According to DFT (r2SCAN), Mg₄Au₂In (space group R-3m) has a bulk modulus K of 64 GPa.
At the hybrid DFT (HSE06) level, a substitutional La impurity at the Ba site in Ba₄Sb₆O₁₉ (space group I23) (remark: further charges may be stable) shows an E(+/0) - E_VBM of 2.73 eV and an E_CBM - E(+/0) of 0.05 eV.
According to DFT (PBEsol), Al₃PAs₂ (space group I-4m2) has a lowest optical-branch frequency at the BZ center (negative for an imaginary mode) of 89.37 cm⁻¹, a relative permittivity εr (electronic contribution, averaged over directions) of 9.150 and a long-wavelength refractive index n∞ averaged over polarisation directions of 3.025.
According to DFT (r2SCAN), Ca2Co12P7 (space group P-6) has an enthalpy of formation of -0.63 eV atom⁻¹.
At the DFT (r2SCAN) level, Ga7Al5 (space group C2/m) shows a DOS at the Fermi level of 0.37 per eV per atom.
According to r²SCAN+rVV10, Zr₂As₂Te (space group Pnma) has an atomic volume of 22.0 A^3/atom.
At the sX-LDA level, Mg2Ga2S5 (space group P-3m1) (+1% biaxial strain in the (0001) plane) shows an atomic volume of 19.6 A^3/atom.
According to rMS-RPBEl, ordered Rb₀.₅K₁.₅N₂F (space group Cm) (at a pressure of 15 GPa) has a mean density of states in a window of roughly ±0.2 eV centred on EF of 0.331 states/eV per atom.
At the PET-OMAD-S (machine-learned potential) level, LaYV2O8 (space group I-4m2) shows an atomic volume of 14.2 A^3/atom.
At the DFT (r2SCAN) level, CuZnV₂O₇ (space group C2) shows a bulk modulus K of 67 GPa.
According to DFT (r2SCAN), Ba₇EuIr₂O₁₂ (space group R32) has an Ir 5d PDOS per atom integrated over occupied states of 6.9, a band center ε_5d − E_VBM of occupied Ir states of -3.04 eV, an O 2p PDOS per atom integrated over occupied states of 5.1 and a band center ε_2p − E_VBM of occupied O states of -3.15 eV.
According to DFT (PBEsol), Mn3Fe2Co2 (space group Fmmm) has a net spin moment of 1.49 μB per atom.
According to PBEsol+DMFT, a neutral Co vacancy in MoIr₂Co (space group Cmcm) (32 atoms/cell) has a largest local d moment surviving at long times in the paramagnet of 0.311 μ_B and a largest instantaneous d-shell moment m_inst of 1.760 μ_B.
At the r²SCAN+rVV10 level, C₁₆H₁₃FO₂S (space group P-1) shows a density-of-states mass of conduction electrons of 8.1 m_0, a conduction-band effective DOS at room temperature of 5.8e+20 cm^-3, a spacing of the two lowest CBs of 0.11 eV, a valence-band hole effective mass of 4.2 m_0, an effective hole mass for density of states calculations of 4.9 m_0 and a VB effective density of states at room temperature of 2.7e+20 cm^-3.
At the r²SCAN+rVV10 shifted to the HSE06 gap level, scandium sesquichloride (space group C2/m) shows a n(0) of 2.63, an electronic dielectric constant of 6.92, a real part of the complex refractive index at 589 nm of 1.70, a long-wavelength Δn of 0.109, a birefringence value (Δn) at λ = 589 nm of 0.411 and a direct absorption edge (α = 1 μm⁻¹) of 1.26 eV.
According to HSE06 with spin–orbit coupling, p-type conduction in kukharenkoite-(La) (Ba₂La(CO₃)₃F) has a thermopower S with 1e+18 carriers/cm³ at 900 K of 707 uV/K, a thermopower S with 1e+19 carriers/cm³ at 900 K of 509 uV/K, a thermopower S with 1e+20 carriers/cm³ at 900 K of 311 uV/K and a thermopower S with 1e+21 carriers/cm³ at 900 K of 124 uV/K.
According to DFT (r2SCAN), La2FeCuC (space group P4/mmm) has a plasma frequency ωp of 2.38 eV, a root mean square (RMS) electron velocity on the Fermi surface of 2.86 ×10⁵ m/s, a ρ·λ of 28.2 ×10⁻¹⁶ Ω m², a minimum plasma frequency of 2.37 eV, a largest intraband plasma frequency of 2.40 eV and an electrical resistivity times electron mean free path (ρ·λ) for transport along the best axis of 26.2 ×10⁻¹⁶ Ω m².
At the HSEsol level, Ni₄Ag (space group C2/m) shows an atomic volume of 12.2 A^3/atom.
At the DFT (r2SCAN) level, Tl₃FeO₆ (space group Cmc2₁) shows a Tl 6s PDOS per atom integrated over occupied states of 0.8, a band center ε_6s − EF of occupied Tl states of -5.73 eV, a Tl 6p PDOS per atom integrated over occupied states of 0.7, a band center ε_6p − EF of occupied Tl states of -3.45 eV, a Fe 3d PDOS per atom integrated over occupied states of 5.8 and a band center ε_3d − EF of occupied Fe states of -3.72 eV.
At the DFT (r2SCAN) level, L12 MgAg₃ shows an average on-site IFC (Mg) of 63 N/m and an average on-site IFC (Ag) of 71 N/m.
At the DFT (r2SCAN) level, Zn7Ga5 (space group C2/m) shows a shear elastic modulus of 18.0 GPa, an E-modulus of 49.7 GPa, a Poisson ratio of 0.38, a calculated density of 7.03 g/cc, a B of 68.5 GPa and an elastic anisotropy index Aᵁ of 2.1.
At the MS0 level, Y₂LuAlO (space group P4/mmm) shows a theoretical energy band gap of 0.00 eV.
At the DFT (r2SCAN) level, Ruddlesden–Popper Sr3Ti2O7 (space group I4/mmm) shows an electron band mass of 0.67 m_0.
According to DFT (r2SCAN), YSb₅O₁₂ (space group R-3m) has a distance to the convex hull of 39 meV/atom, a crystal binding energy relative to isolated atoms of 4.67 eV atom⁻¹, a calculated density of 6.06 g/cc and a SOC-corrected formation energy of -1.825 eV atom⁻¹.